Computed values

formula  symmetry  case  method  result
Tl2GeCl4  I4/mmm, No. 139  -  r2SCAN+rVV10  number of 6s electrons per thallium atom in filled states 2.0; DOS-weighted average of E − E_VBM over occupied Tl 6s states -5.14 eV; number of 6p electrons per thallium atom in filled states 0.6; number of 4s electrons per germanium atom in filled states 1.9; DOS-weighted average of E − E_VBM over occupied Ge 4s states -6.80 eV; number of 4p electrons per germanium atom in filled states 1.6
Sr2Pd6As5  I4/mmm  -  DFT (r2SCAN)  formation energy per atom -0.72 eV atom⁻¹
Sr2Pd3CuBi4  P-4m2, No. 115  -  DFT (PBEsol)  formation energy per atom -0.52 eV atom⁻¹
PbZrF6 (lead hexafluorozirconate)  Cmme, No. 67  (110) surface plane, 2 F termination above F, from the bulk band edges  hybrid DFT (HSE06)  surface electron affinity (EA) 2.75 eV